Simulation summary

r2SCAN+SOC predicts that orthorhombic MgCaSi in Pnma, no. 62 (remark: The undoped crystal's own electrons and holes change the coefficient by 10 μV/K or more up to 10¹⁸ per cm³ at 300 K, up to 10¹⁹ at 600 K and up to 10²⁰ at 900 K, and the second set's often at heavier doping and lower temperature too. Those values, of which some even have their sign reversed, hang on the gap, and on giving electrons and holes the same relaxation time. r2SCAN usually makes a gap too narrow. HSE06 gives these bands a gap of 0.29 eV) has an intrinsic Seebeck coefficient along the a axis at 900 K of 89 μV K⁻¹, an intrinsic Seebeck coefficient along the b axis at 600 K of -153 μV K⁻¹ and an intrinsic Seebeck coefficient along the b axis at 900 K of -102 μV K⁻¹. r²SCAN gives triclinic PdNi2Se4 in P-1, no. 2 a stiffness matrix element C24 of -10.5 GPa, a stiffness matrix element C25 of -4.7 GPa, a stiffness matrix element C26 of -16.5 GPa, a stiffness matrix element C34 of 0.8 GPa, a stiffness matrix element C35 of 13.6 GPa and a stiffness matrix element C36 of -2.0 GPa. r²SCAN predicts that La2AgC in Cmcm has a stiffness matrix element C11 of 89.9 GPa, a stiffness matrix element C12 of 42.1 GPa, a stiffness matrix element C13 of 36.3 GPa, a stiffness matrix element C22 of 112 GPa, a stiffness matrix element C23 of 43.1 GPa and a stiffness matrix element C33 of 102 GPa. r2SCAN and r2SCAN+rVV10 predicts that rhombohedral ScBi3S6 in R-3, no. 148 has a static dielectric constant κ of 33. r²SCAN gives orthorhombic BaGe6 in Cmcm, no. 63 a heat of formation of -0.2 eV atom⁻¹. r²SCAN predicts that monoclinic Ga3Zn7 in C2/m, no. 12 has a nearest-neighbour spacing d(Zn–Zn) of 2.48 Å and a Zn–Ga nearest-neighbor distance of 2.49 Å. r²SCAN predicts that BaSr2Y6O12 in P-6 has an electronic part of the relative permittivity at the r²SCAN level of 3.91. r²SCAN gives VCr in Pm-3m a V local moment of -0.96 μB and a Cr local moment of 1.69 μB. r2SCAN+rVV10 gives triclinic C16H12N2O3 in P-1, no. 2 an E_above_hull of 219 meV atom⁻¹, a crystal binding energy relative to isolated atoms of 5.30 eV atom⁻¹ and a density ρ of 1.51 g/cm³. HSE06+SOC predicts that tetragonal BiBa4SbO in I4mm, no. 107 has a S_undoped(600 K) of -8 μV K⁻¹ and a S_undoped(900 K) of -22 μV K⁻¹. r²SCAN predicts that rhombohedral Cu2Mg7Ca3 in R-3m, no. 166 has a Re(ε) at 633 nm of -14 and an ε_2 at 633 nm of 6.1. r2SCAN+rVV10 gives MgScInTe3 in Cmcm an absolute value of eQV_zz/h at the scandium nucleus of 10.7 MHz, a highest nuclear quadrupole resonance frequency of scandium of 2.30 MHz, a main component V_zz of the EFG tensor at In of 2.08 ×10²¹ V/m², an indium electric field gradient (EFG) asymmetry parameter of 0.56, an absolute value of eQV_zz/h at the indium nucleus of 38.8 MHz and a highest nuclear quadrupole resonance frequency of indium of 6.31 MHz.